First-principles data

Calculations on Ce$_{3}$FeInS$_{7}$ [P6$_{3}$] with r2SCAN meta-GGA (remark: One compound that might be among its lowest competing phases, Ce3InS6 (structure by analogy, space group Pnnm, with 40 atoms in its primitive cell), went uncalculated, so the energy above the hull may be too low) yield an energy above hull of 20 meV/atom.
With r²SCAN+rVV10, we obtain for LaSmNI2Br [C2/m] (remark: 4f levels left out) an energy above hull of 17 meV/atom, a density of 5.74 g/cm³ and a formation energy with spin-orbit coupling of -1.906 eV/atom.
Calculations on Sr2ScReO6 [P21/c] with r2SCAN meta-GGA yield an energy above hull of 0.0 meV/atom, a cohesive energy of 6.17 eV/atom, a density of 6.51 g/cm³ and a formation energy with spin-orbit coupling of -2.944 eV/atom.
Calculations on rubidium hexafluoroniobate [R$\bar{3}$] with r2SCAN meta-GGA yield an energy above hull of 0.0 meV/atom, a cohesive energy of 4.97 eV/atom and a density of 3.75 g/cm³.
With r²SCAN+U, we obtain for CaMn2F10 [C2] an energy above hull of 52 meV/atom and a density of 3.01 g/cm³.
With r²SCAN+rVV10, we obtain for C$_{15}$H$_{15}$ClCuN$_{3}$ [Cmc2$_{1}$] an energy above hull of 208 meV/atom, a cohesive energy of 4.91 eV/atom and a density of 1.44 g/cm³.
With r²SCAN+rVV10, we obtain for Na2PaBr6 [P-31c] an energy above hull of 0.0 meV/atom, a cohesive energy of 3.75 eV/atom, a density of 4.35 g/cm³ and a formation energy with spin-orbit coupling of -1.744 eV/atom.
With r²SCAN+U+rVV10, we obtain for Cl$_{8}$Co$_{2}$CsPd [R$\bar{3}$] an energy above hull of 88 meV/atom and a density of 3.53 g/cm³.
Calculations on AlGaMgS$_{4}$ [Imma] with r2SCAN meta-GGA yield an energy above hull of 42 meV/atom, a cohesive energy of 4.05 eV/atom and a density of 3.15 g/cm³.
Calculations on Cs3Na2InI6 [C2/m] with r²SCAN+rVV10 yield an energy above hull of 62 meV/atom, a cohesive energy of 2.75 eV/atom, a density of 4.07 g/cm³ and a formation energy with spin-orbit coupling of -1.403 eV/atom.
With r²SCAN+U+rVV10, we obtain for Br$_{2}$Cl$_{4}$Tl$_{2}$V [Immm] an energy above hull of 27 meV/atom, a density of 5.31 g/cm³ and a formation energy with spin-orbit coupling of -1.113 eV/atom.
Calculations on C$_{12}$H$_{16}$OSi [P2$_{1}$] with r²SCAN+rVV10 yield an energy above hull of 248 meV/atom, a cohesive energy of 4.67 eV/atom and a density of 1.26 g/cm³.
With r²SCAN+U, we obtain for Ca$_{2}$V(HPO$_{4}$)$_{2}$(PO$_{4}$)·H$_{2}$O [C2/c] an energy above hull of 6 meV/atom and a density of 2.97 g/cm³.
Calculations on orthorhombic holmium nickelate with r2SCAN meta-GGA yield an energy above hull of 0.0 meV/atom, a density of 8.71 g/cm³ and a net moment without 4f moments of 1 μB per formula unit.
Calculations on MnO$_{4}$Zr [P2/c] with r²SCAN+U yield an energy above hull of 44 meV/atom and a density of 5.64 g/cm³.
Calculations on AsBiNiO$_{5}$ [P$\bar{1}$] with r²SCAN+U yield an energy above hull of 0.0 meV/atom, a density of 6.71 g/cm³ and a formation energy with spin-orbit coupling of -1.410 eV/atom.
Calculations on C9H7FO [P-1] with r²SCAN+rVV10 yield an energy above hull of 209 meV/atom, a cohesive energy of 5.21 eV/atom and a density of 1.49 g/cm³.
Calculations on olivine Lu$_{2}$S$_{4}$Zn with r2SCAN meta-GGA yield an energy above hull of 12 meV/atom, a cohesive energy of 5.06 eV/atom and a density of 5.68 g/cm³.
Calculations on Ac2SF4 [R-3m] with r2SCAN meta-GGA yield an energy above hull of 0.0 meV/atom, a cohesive energy of 6.06 eV/atom, a density of 7.49 g/cm³ and a formation energy with spin-orbit coupling of -4.125 eV/atom.
Calculations on Li3TlCl6 [R3] with r2SCAN meta-GGA yield an energy above hull of 11 meV/atom, a cohesive energy of 3.04 eV/atom, a density of 3.42 g/cm³ and a formation energy with spin-orbit coupling of -1.573 eV/atom.
With r2SCAN meta-GGA, we obtain for Ba3CaSi2O8 [P-3m1] an energy above hull of 0.0 meV/atom, a cohesive energy of 6.16 eV/atom and a density of 4.95 g/cm³.
With r²SCAN+U, we obtain for BaF$_{2}$FeO$_{4}$P [P2$_{1}$/c] an energy above hull of 0.0 meV/atom and a density of 4.60 g/cm³.
With r2SCAN meta-GGA, we obtain for BaCrH$_{6}$Na [F$\bar{4}$3m] an energy above hull of 0.0 meV/atom, a cohesive energy of 2.68 eV/atom and a density of 3.05 g/cm³.
With r²SCAN+rVV10, we obtain for Rb3Cd2Cl7 [I4/mmm] an energy above hull of 15 meV/atom, a cohesive energy of 3.09 eV/atom and a density of 3.44 g/cm³.
Calculations on K3HoTm2S6 [C2/m] with r²SCAN+rVV10 (remark: 4f levels left out) yield an energy above hull of 0.0 meV/atom and a density of 4.54 g/cm³.
With r2SCAN meta-GGA, we obtain for SrCaPdO3 [Imm2] an energy above hull of 38 meV/atom, a cohesive energy of 5.05 eV/atom and a density of 5.54 g/cm³.
With r2SCAN meta-GGA, we obtain for Np$_{2}$O$_{2}$Te [I4/mmm] an energy above hull of 0.0 meV/atom, a cohesive energy of 6.27 eV/atom, a density of 10.11 g/cm³ and a formation energy with spin-orbit coupling of -2.858 eV/atom.
With r²SCAN+U, we obtain for low-temperature 4H-strontium manganite an energy above hull of 0.0 meV/atom and a density of 5.42 g/cm³.
Calculations on Li2TiCl6 [R-3] with r²SCAN+rVV10 yield an energy above hull of 0.0 meV/atom, a cohesive energy of 3.78 eV/atom and a density of 2.42 g/cm³.
With r²SCAN+rVV10, we obtain for H$_{2}$I$_{2}$U [P$\bar{3}$m1] an energy above hull of 22 meV/atom, a cohesive energy of 3.53 eV/atom, a density of 7.79 g/cm³ and a formation energy with spin-orbit coupling of -0.802 eV/atom.
With r2SCAN meta-GGA, we obtain for Ba$_{2}$Fe$_{2}$LiN$_{3}$ [C2/c] an energy above hull of 0.0 meV/atom, a cohesive energy of 4.32 eV/atom and a density of 5.27 g/cm³.
With r²SCAN+rVV10, we obtain for RbThTe₂Cl [P2₁/m] an energy above hull of 29 meV/atom, a cohesive energy of 4.45 eV/atom, a density of 5.03 g/cm³ and a formation energy with spin-orbit coupling of -1.744 eV/atom.